1. IrPtSnSiSb in P21: r2SCAN+rVV10 cell volume (Z = 16) 1537 Å³
2. Re2FeAl in Pmmm: r2SCAN (remark: doubtful) cell volume 55.25 Å³, number of formula units Z 1, volume per atom 13.81 Å³
3. cubic Li3Bi in Fm-3m: r2SCAN cell volume 298.4 Å³, number of formula units Z 4
4. Ga4As3Sb in P-4m2: PET-OMAD-S (machine-learned potential) cell volume (8 atoms) 192.7 Å³, volume per atom 24.09 Å³
5. Zr3Co11B4 in P6/mmm: r2SCAN cell volume (18 atoms) 199.4 Å³, volume per atom 11.08 Å³
6. Li2C12IBr in P1: r2SCAN+rVV10 cell volume 217.3 Å³, number of atoms in the cell 16
7. TiNb2CN2 in Cm: HSE06 cell volume (12 atoms) 127.0 Å³, volume per atom 10.59 Å³
8. ZrNb2C2 in Immm: HSE06 cell volume (10 atoms) 139.4 Å³
9. CuCrO2 in R-3m: r2SCAN+U cell volume (hexagonal axes) 131.2 Å³, number of formula units Z 3, volume per atom 10.93 Å³
10. RbBiSe2 in R-3m: PBE cell volume (hexagonal axes, Z = 3) 396.8 Å³
11. NbSiO4 in P2: PBEsol cell volume (Z = 3) 319.6 Å³
12. CdCuSb2 in Amm2: PBEsol cell volume 193.2 Å³, number of atoms in the cell 8
13. AgZnInTe3 in C222: r2SCAN cell volume (24 atoms) 771.1 Å³
14. Ag2TiS3 in Cc: r2SCAN cell volume (Z = 4) 543.2 Å³
15. Mg2PbGePAs3 in P1: HISS cell volume (Z = 1) 205.8 Å³
16. As2Te2Se in R-3m: r2SCAN+D4 cell volume (hexagonal axes, 15 atoms) 402.4 Å³
17. Cu2ZrBr6 in P-3: optB86b-vdW cell volume 243.2 Å³, number of atoms in the cell 9
18. Ba3Au2Zn2As4 in C2/m: PET-MAD-S 1.6+D3(BJ) (machine-learned potential) cell volume (Z = 2) 566.6 Å³
19. SnAs in P63/mmc: r2SCAN cell volume 96.91 Å³, number of atoms in the cell 4
20. Pb3Hf2O7 in I4/mmm: HSE06+D3 cell volume (Z = 2) 349.7 Å³
21. Ag5InSn in C2/c: r2SCAN cell volume 537.9 Å³, number of atoms in the cell 28
22. LiMg7GeV15O32 in Cm: r2SCAN+U cell volume (Z = 2) 1189 Å³
23. AgAlClBr3 in P1: PET-OMat-S (machine-learned potential) cell volume 213.9 Å³, number of atoms in the cell 6
24. Al5Ga3N8 in P-4: PBE+D4 cell volume (16 atoms) 173.0 Å³, volume per atom 10.81 Å³
25. BeO in F-43m: SevenNet-0 (machine-learned potential) cell volume 55.90 Å³, number of formula units Z 4
26. Heusler Co2TiGa: r2SCAN cell volume 196.6 Å³, number of formula units Z 4, volume per atom 12.29 Å³
27. ScS in P63/mmc: PBEsol cell volume (Z = 2) 69.45 Å³
28. C14H12F4At2N2 in P21/c: rVV10 cell volume 808.5 Å³, number of atoms in the cell 68
29. GaIn5N6 in P3m1: PET-OMat-S (machine-learned potential) cell volume (12 atoms) 184.6 Å³, volume per atom 15.38 Å³
30. Mg2Mo3O8 in P63mc: r2SCAN+U cell volume 285.2 Å³, number of atoms in the cell 26, volume per atom 10.97 Å³
31. inverse Heusler Fe2CoSi in F-43m: r2SCAN cell volume 172.5 Å³, number of formula units Z 4
32. Ta2NbW3 in Cmmm: r2SCAN+D3(BJ)-ATM cell volume (Z = 2) 200.0 Å³